r²SCAN+SOC gives CB electrons in Rb2ZrF6 [P-3m1] (remark: The electrons are so heavy that they may hop rather than move in bands, which the calculation assumes) an absolute Seebeck coefficient S(T = 900 K) at doping level N = 1e+18 cm⁻³ of -853 μV K⁻¹, an absolute Seebeck coefficient S(T = 900 K) at doping level N = 1e+19 cm⁻³ of -655 μV K⁻¹, an absolute Seebeck coefficient S(T = 900 K) at doping level N = 1e+20 cm⁻³ of -456 μV K⁻¹ and an absolute Seebeck coefficient S(T = 900 K) at doping level N = 1e+21 cm⁻³ of -258 μV K⁻¹.
r2SCAN meta-GGA gives Cs4TlPb2BiO6 [P21] a lattice thermal conductivity κ_a at 300 K from r2SCAN BTE calculations of 0.72 W/m-K, a lattice thermal conductivity along the b axis at 300 K (BTE, r2SCAN) of 0.74 W/m-K, a c-axis lattice thermal conductivity at 300 K from the Boltzmann transport equation with r2SCAN of 0.77 W/m-K, a phonon mean free path at which the normalized cumulative κ_L reaches 0.5 (BTE with r2SCAN, T = 300 K) of 23.6 nm, an isotopically pure average lattice thermal conductivity at 300 K (r2SCAN, BTE) of 0.74 W/m-K and a Γ_4ph/Γ_total of heat-carrying phonons at 300 K (r2SCAN, BTE) of 13.3 %.